When the lanthanum magnesium silver silicide La<sub>8</sub>Mg<sub>3</sub>AgSi<sub>8</sub> (P4/m) is calculated with r²SCAN, the mean E<sub>vac</sub> for a set of vacancies is 1.88 eV.